Simulation summary

| Compound | Symmetry | System | observed | Functional | Remark | Result |
|---|---|---|---|---|---|---|
| yttrium tin antimonide Y2Sn3Sb | I4_1/amd, #141 | - | - | DFT (r2SCAN) | - | E_f -0.71 eV atom⁻¹ |
| nickel gallium fluoride NiGaF6 | R-3, #148 | - | - | DFT (r2SCAN) | doubtful | magnetization M 0.38 μ_B/atom |
| CdPb2Bi2 | I4/mmm | - | - | HSE06, intrinsic part, bands filled at 300 K | - | HSE06 SHC 998 ħ/e S/cm; collinear spin Hall conductivity from HSE06 with spins parallel to the spin current 5 ħ/e S/cm |
| tetragonal beta-Bi2O3 | - | - | - | DFT (r2SCAN) | - | lattice vibrational free energy at 50 K 46 meV atom⁻¹; lattice vibrational free energy at 100 K 42 meV atom⁻¹; lattice vibrational free energy at 200 K 25 meV atom⁻¹; lattice vibrational free energy at 298 K -2 meV atom⁻¹; lattice vibrational free energy at 600 K -123 meV atom⁻¹; lattice vibrational free energy at 1000 K -341 meV atom⁻¹ |
| BN | F-43m | Mo migration by the interstitial mechanism, zinc-blende, charge +2 | - | hybrid DFT (HSE06) | - | migration barrier for 3D diffusion 1.79 eV |
| Rb2In2PbSn | P4mm | +5.4% shear strain between [001] and [110] | - | OFR2 | doubtful | electronic DOS in a window of about ±0.2 eV centered on the Fermi energy 0.186 states/eV per atom |
| aluminum tin selenide AlSnSe | R-3m, #166 | - | - | HSE06 with spin–orbit coupling | - | intrinsic S at T = 600 K (DOS scattering model) 48 μV K⁻¹; intrinsic S at T = 900 K (DOS scattering model) 46 μV K⁻¹ |
| manganese tin oxide Mn3SnO6 | Pc, #7 | - | - | r²SCAN+U | - | magnetization M 0.00 μ_B/atom |
| CuAl3P2Se2 | P-4m2, #115 | - | - | DFT (r2SCAN) | - | heat capacity per unit mass at 300 K 0.480 kJ/(kg K) |
| ErSiH | Cmcm | - | - | DFT (r2SCAN) | - | bulk modulus K 95 GPa |
| LaPdAs | F-43m | - | - | B1WC | - | calculated bandgap 1.19 eV |
| SiO2 | P6_322, #182 | - | - | TASK | - | median of the energy distribution of optical transitions 17.24 eV |
| Sr-Ca-Au compound Sr2CaAu2 | P4/mbm, #127 | - | - | DFT (r2SCAN) | - | real part ε_1 of the complex permittivity for 633 nm light -11; optical dielectric constant (imaginary part, 633 nm) 10 |
| In5P2As2Sb | Cm, #8 | uniaxial strain ε = -0.8% along [100] | - | GFN1-xTB (tight binding) | - | average volume per atom 28.3 Å³/atom |
| Mg-V-Al compound Mg3V2Al18 | Fd-3m, #227 | - | - | DFT (r2SCAN) | metallic, and in good metals electrons carry most of the heat | Pugh ratio (K/G) 1.50; longitudinal speed of sound 7.83 km s⁻¹; shear wave velocity 4.65 km s⁻¹; Debye-averaged speed of sound 5.15 km s⁻¹; Debye characteristic temperature 602 K; κ_min 1.5 W m⁻¹ K⁻¹ |
| Y2Zn6In | P-3m1 | - | - | PET-MAD-S 1.6 (machine-learned potential) | - | lowest Γ-point phonon frequency excluding acoustic modes (imaginary reported as negative) 85.67 cm^-1 |
| La4AmN5 | I4 | - | - | DFT (r2SCAN) | - | ρλ figure of merit along the worst transport axis 328 ×10⁻¹⁶ Ω m² |
| Zr5MnSb2 | I4/mcm | - | - | DFT (r2SCAN) | - | electron occupation of the 5p subshell per antimony atom 3.7; Sb 5p-band center vs. E_F (occupied states) -3.62 eV |
| Ba-In-Bi compound Ba2In3Bi2 | - | slab model of the (100) surface, ca. 12 Å thick, in the ordered crystal's own setting | - | BEEF-vdW | - | work function Φ 3.48 eV |
| Ga4TeSeS2 | P3m1, #156 | (2,2) superlattice | - | MN12-SX | - | calculated bandgap 1.15 eV |
| zirconium telluride Zr2Te | Pnma, #62 | - | - | DFT (r2SCAN) | without LO-TO splitting | highest Γ-point phonon frequency 230 cm^-1 |
| Sr-Mg-In compound Sr5Mg4In4 | I4/m, #87 | - | - | DFT (r2SCAN) | - | interstitial electron count per f.u. 0.13 |
| tin selenide Sn2Se3 | P-3m1, #164 | - | - | r²SCAN+rVV10 | - | imaginary part of the dielectric constant due to interband transitions at 0.5 eV 41; imaginary part of the dielectric constant due to interband transitions at 0.75 eV 24; imaginary part of the dielectric constant due to interband transitions at 1 eV 9.1; imaginary part of the dielectric constant due to interband transitions at 1.25 eV 6.0; imaginary part of the dielectric constant due to interband transitions at 1.5 eV 3.9; imaginary part of the dielectric constant due to interband transitions at 2 eV 3.9 |
| CdTe(110) contacted by Hf | - | - | - | r²SCAN with HSE06 band edges | this method failed a lab check: a barrier's change between two contacts on one III–V crystal; this method failed a lab check: a barrier's change between two nitrides or other such compounds on Si or Ge | Schottky barrier Φ_n -0.24 eV; Schottky barrier Φ_p 1.48 eV |
| Na2Pt(BO3)2 | R-3, #148 | - | - | r²SCAN with spin–orbit coupling | - | spin splitting of the valence band 0.00 meV; valence-band spin-splitting coefficient α 0.00 eV Å; spin-orbit-induced spin splitting in the conduction band 0.00 meV; CB spin-splitting coefficient α 0.00 eV Å |
| Sn3Ge8Si3 | Cm, #8 | In(Ge) defect (site 5 of 8), substitution level 1/16 | - | DFT (r2SCAN) | - | electronic DOS in a window of about ±0.4 eV centered on the Fermi energy 0.136 states/eV per atom |
| Sn4PTe2Se | P2/m, #10 | - | - | r²SCAN+rVV10 | - | calculated bandgap 0.00 eV |
| Ti-Tc-Ir compound Ti2TcIr | Fm-3m, #225 | (111) surface plane | - | r²SCAN+rVV10 | - | γ_surf 3.52 J/m^2 |
| bismuth manganese oxide BiMnO3 | C2/c, #15 | - | - | r²SCAN+U shifted to the HSE06 gap | - | static index of refraction (electronic only) 2.67; ε_∞ 7.13; refractive index at 589 nm 2.98; long-wavelength refractive-index anisotropy 0.099; birefringence value (Δn) at λ = 589 nm 0.284; direct optical absorption onset E_onset at 1 μm⁻¹ 1.71 eV |
| ScMgCu2Ga2 | P-3m1 | - | - | DFT (r2SCAN) | - | imaginary part of the dielectric constant due to interband transitions at 0.5 eV 52; imaginary part of the dielectric constant due to interband transitions at 0.75 eV 27; imaginary part of the dielectric constant due to interband transitions at 1 eV 17; imaginary part of the dielectric constant due to interband transitions at 1.25 eV 15; imaginary part of the dielectric constant due to interband transitions at 1.5 eV 15; imaginary part of the dielectric constant due to interband transitions at 2 eV 14 |
| neodymium platinum silicide NdPt2Si2 | P4/nmm, #129 | - | - | DFT (r2SCAN) | - | unscreened Drude plasma energy 4.91 eV; minimum unscreened plasma energy over polarizations 3.34 eV; lowest bulk plasmon energy 18.02 eV; plasmonic quality factor −ε_1/ε_2 at 633 nm 0.15; absorptance averaged over the solar spectrum in the opaque limit 44 %; VLT (10 nm film) 39 % |
| Al6C3N2 | R-3m, #166 | - | density = 3.04 g/cm³ | hybrid DFT (HSE06) | - | calculated lowest direct bandgap 3.27 eV; D_calc 3.16 g/cc; decomposition energy (negative if stable) 56 meV atom⁻¹ |